Computed values

We ran DFT (LDA) on HgHf2Ti [P4/mmm] and found that its unit-cell volume (4 atoms) is 76.32 Å³.

We ran DFT-PBEsol on B2 Ti1 [I4₁/amd] and found that its conventional cell volume is 99.89 Å³, its number of formula units Z is 4 and its volume per atom is 8.324 Å³.

We ran DFT (r2SCAN) on Na4 O6 U1 Zn1 [P3₁12] and found that its cell volume (36 atoms) is 440.3 Å³ and its volume per atom is 12.23 Å³.

When LaSnBi3 [Pbcm] is calculated with r2SCAN+rVV10, the conventional cell volume (20 atoms) is 628.8 Å³ and the volume per atom is 31.44 Å³.